DFT results

Calculations on electrons in the conduction band of ZrGeTe3Se (Cmc21, orthorhombic) with HSE06 + SOC yield a thermopower S with 1e+18 carriers/cm³ at 300 K of -493 uV/K, a thermopower S with 1e+19 carriers/cm³ at 300 K of -298 uV/K, a thermopower S with 1e+20 carriers/cm³ at 300 K of -130 uV/K and a thermopower S with 1e+21 carriers/cm³ at 300 K of -31 uV/K.
Calculations on electrons in the conduction band of platinous oxide (PtO) (P42/mmc, tetragonal) with r2SCAN + SOC (remark: The undoped crystal's own electrons and holes change the coefficient by 10 μV/K or more up to 10²⁰ per cm³ at 300 K, up to 10²¹ at 600 K and up to 10²¹ at 900 K, and the second set's often at heavier doping and lower temperature too. Those values, of which some even have their sign reversed, hang on the overlap, and on giving electrons and holes the same relaxation time. r2SCAN can close a real gap) yield a thermopower S with 1e+18 carriers/cm³ at 300 K of 19 uV/K, a thermopower S with 1e+19 carriers/cm³ at 300 K of 16 uV/K, a thermopower S with 1e+20 carriers/cm³ at 300 K of -16 uV/K and a thermopower S with 1e+21 carriers/cm³ at 300 K of -56 uV/K.
Calculations on electrons in the conduction band of C5H8LiNO4 (P1, triclinic) with r2SCAN + SOC (remark: The electrons are so heavy that they may hop rather than move in bands, which the calculation assumes) yield a thermopower S with 1e+18 carriers/cm³ at 300 K of -697 uV/K, a thermopower S with 1e+19 carriers/cm³ at 300 K of -498 uV/K, a thermopower S with 1e+20 carriers/cm³ at 300 K of -301 uV/K and a thermopower S with 1e+21 carriers/cm³ at 300 K of -110 uV/K.
With HSE06 + SOC, we obtain for electrons in the conduction band of ZrZnBi2O6 (R3, rhombohedral) a thermopower S with 1e+18 carriers/cm³ at 300 K of -550 uV/K, a thermopower S with 1e+19 carriers/cm³ at 300 K of -353 uV/K, a thermopower S with 1e+20 carriers/cm³ at 300 K of -169 uV/K and a thermopower S with 1e+21 carriers/cm³ at 300 K of -48 uV/K.
With r2SCAN + SOC, we obtain for electrons in the conduction band of Hf3Ca2O8 (C2/m, monoclinic) a thermopower S with 1e+18 carriers/cm³ at 300 K of -510 uV/K, a thermopower S with 1e+19 carriers/cm³ at 300 K of -314 uV/K, a thermopower S with 1e+20 carriers/cm³ at 300 K of -138 uV/K and a thermopower S with 1e+21 carriers/cm³ at 300 K of -53 uV/K.
Calculations on positive charge carriers (holes) in MgTb2Ge2 (P4/mbm, tetragonal) with r2SCAN + SOC (remark: The undoped crystal's own electrons and holes change the coefficient by 10 μV/K or more up to 10²¹ per cm³ at 300 K, up to 10²¹ at 600 K and up to 10²¹ at 900 K, and the second set's often at heavier doping and lower temperature too. Those values hang on the overlap, and on giving electrons and holes the same relaxation time. r2SCAN can close a real gap. In the DFT code and without spin-orbit coupling, HSE06 gives these bands no gap) yield a thermopower S with 1e+18 carriers/cm³ at 300 K of 3 uV/K, a thermopower S with 1e+19 carriers/cm³ at 300 K of 3 uV/K, a thermopower S with 1e+20 carriers/cm³ at 300 K of 3 uV/K and a thermopower S with 1e+21 carriers/cm³ at 300 K of 2 uV/K.
Calculations on electrons in D024 ZrPt3 (P63/mmc) with HSE06 + SOC yield a thermopower S with 1e+18 carriers/cm³ at 300 K of -2 uV/K, a thermopower S with 1e+19 carriers/cm³ at 300 K of -2 uV/K, a thermopower S with 1e+20 carriers/cm³ at 300 K of -3 uV/K and a thermopower S with 1e+21 carriers/cm³ at 300 K of -1 uV/K.
With HSE06 + SOC, we obtain for positive charge carriers (holes) in gallium monotelluride (GaTe) (R-3m, rhombohedral) a thermopower S with 1e+18 carriers/cm³ at 300 K of 339 uV/K, a thermopower S with 1e+19 carriers/cm³ at 300 K of 160 uV/K and a thermopower S with 1e+20 carriers/cm³ at 300 K of 50 uV/K.
With HSE06 + SOC, we obtain for positive charge carriers (holes) in TaLiO2 (P63/mmc, hexagonal) a thermopower S with 1e+18 carriers/cm³ at 300 K of 448 uV/K, a thermopower S with 1e+19 carriers/cm³ at 300 K of 254 uV/K, a thermopower S with 1e+20 carriers/cm³ at 300 K of 97 uV/K and a thermopower S with 1e+21 carriers/cm³ at 300 K of 31 uV/K.
Calculations on electrons in Cu3AsS4 (P-43m) with HSE06 + SOC yield a thermopower S with 1e+18 carriers/cm³ at 300 K of 35 uV/K, a thermopower S with 1e+19 carriers/cm³ at 300 K of 34 uV/K, a thermopower S with 1e+20 carriers/cm³ at 300 K of 30 uV/K and a thermopower S with 1e+21 carriers/cm³ at 300 K of -9 uV/K.
With r2SCAN + SOC, we obtain for electrons in the conduction band of AuSr2As (Fm-3m, cubic) (remark: The undoped crystal's own electrons and holes change the coefficient by 10 μV/K or more up to 10¹⁸ per cm³ at 600 K and up to 10¹⁹ at 900 K, and the second set's often at heavier doping and lower temperature too. Those values hang on the gap, and on giving electrons and holes the same relaxation time. r2SCAN usually makes a gap too narrow. HSE06 gives these bands a gap of 0.72 eV) a thermopower S with 1e+18 carriers/cm³ at 300 K of -510 uV/K, a thermopower S with 1e+19 carriers/cm³ at 300 K of -315 uV/K, a thermopower S with 1e+20 carriers/cm³ at 300 K of -142 uV/K and a thermopower S with 1e+21 carriers/cm³ at 300 K of -50 uV/K.
With r2SCAN + SOC, we obtain for electrons in the conduction band of PdLaSbO6 (P312, trigonal) a thermopower S with 1e+18 carriers/cm³ at 300 K of -667 uV/K, a thermopower S with 1e+19 carriers/cm³ at 300 K of -470 uV/K, a thermopower S with 1e+20 carriers/cm³ at 300 K of -278 uV/K and a thermopower S with 1e+21 carriers/cm³ at 300 K of -121 uV/K.
With HSE06 + SOC, we obtain for positive charge carriers (holes) in Cu3NaTe2 (R-3m, rhombohedral) a thermopower S with 1e+18 carriers/cm³ at 300 K of 395 uV/K, a thermopower S with 1e+19 carriers/cm³ at 300 K of 209 uV/K, a thermopower S with 1e+20 carriers/cm³ at 300 K of 75 uV/K and a thermopower S with 1e+21 carriers/cm³ at 300 K of 40 uV/K.
With r2SCAN + SOC, we obtain for electrons in the conduction band of In2CuAgTe2Se2 (C2, monoclinic) (remark: The undoped crystal's own electrons and holes change the coefficient by 10 μV/K or more up to 10¹⁸ per cm³ at 600 K and up to 10¹⁹ at 900 K, and the second set's often at heavier doping and lower temperature too. Those values hang on the gap, and on giving electrons and holes the same relaxation time. r2SCAN usually makes a gap too narrow. HSE06 gives these bands a gap of 0.65 eV) a thermopower S with 1e+18 carriers/cm³ at 300 K of -122 uV/K and a thermopower S with 1e+19 carriers/cm³ at 300 K of -48 uV/K.
With r2SCAN + SOC, we obtain for electrons in Ta3S5 (P1) (remark: The undoped crystal's own electrons and holes change the coefficient by 10 μV/K or more up to 10²⁰ per cm³ at 300 K, up to 10²¹ at 600 K and up to 10²¹ at 900 K, and the second set's often at heavier doping and lower temperature too. Those values, of which some even have their sign reversed, hang on the overlap, and on giving electrons and holes the same relaxation time. r2SCAN can close a real gap. HSE06 gives these bands no gap) a thermopower S with 1e+18 carriers/cm³ at 300 K of 5 uV/K, a thermopower S with 1e+19 carriers/cm³ at 300 K of -3 uV/K, a thermopower S with 1e+20 carriers/cm³ at 300 K of -57 uV/K and a thermopower S with 1e+21 carriers/cm³ at 300 K of -36 uV/K.
Calculations on positive charge carriers (holes) in Nb2Sr4O9 (P63/m, hexagonal) with HSE06 + SOC yield a thermopower S with 1e+18 carriers/cm³ at 300 K of 746 uV/K, a thermopower S with 1e+19 carriers/cm³ at 300 K of 548 uV/K, a thermopower S with 1e+20 carriers/cm³ at 300 K of 350 uV/K and a thermopower S with 1e+21 carriers/cm³ at 300 K of 154 uV/K.
With r2SCAN + SOC, we obtain for electrons in the conduction band of SrSiN2 (P21/c, monoclinic) a thermopower S with 1e+18 carriers/cm³ at 300 K of -395 uV/K, a thermopower S with 1e+19 carriers/cm³ at 300 K of -207 uV/K, a thermopower S with 1e+20 carriers/cm³ at 300 K of -89 uV/K and a thermopower S with 1e+21 carriers/cm³ at 300 K of -54 uV/K.
Calculations on electrons in the conduction band of SnLi2TeO6 (Pnn2, orthorhombic) with r2SCAN + SOC yield a thermopower S with 1e+18 carriers/cm³ at 300 K of -392 uV/K, a thermopower S with 1e+19 carriers/cm³ at 300 K of -203 uV/K and a thermopower S with 1e+20 carriers/cm³ at 300 K of -64 uV/K.